Ca2RhIr4B4 (Fmmm)
functional: r2SCAN
remark: metallic, and in good metals electrons carry most of the heat
bulk over shear modulus: 1.81
longitudinal sound speed: 5.49 km/s
transverse sound speed: 3.09 km/s
mean sound speed: 3.44 km/s
Debye temperature: 427 K
minimum lattice thermal conductivity: 1.1 W/(m K)

RuMn2CoN4 (No. 1)
functional: r2SCAN
remark: metallic, and in good metals electrons carry most of the heat
bulk over shear modulus: 2.46
longitudinal sound speed: 5.35 km/s
transverse sound speed: 2.75 km/s
mean sound speed: 3.08 km/s
Debye temperature: 418 K
minimum lattice thermal conductivity: 1.3 W/(m K)

PtRhGe (No. 216)
functional: r2SCAN
remark: metallic, and in good metals electrons carry most of the heat
bulk over shear modulus: 3.01
longitudinal sound speed: 4.80 km/s
transverse sound speed: 2.30 km/s
mean sound speed: 2.59 km/s
Debye temperature: 307 K
minimum lattice thermal conductivity: 0.83 W/(m K)

CuPd4Sb (No. 65)
functional: r2SCAN
remark: metallic, and in good metals electrons carry most of the heat
bulk over shear modulus: 5.35
longitudinal sound speed: 4.25 km/s
transverse sound speed: 1.64 km/s
mean sound speed: 1.86 km/s
Debye temperature: 223 K
minimum lattice thermal conductivity: 0.68 W/(m K)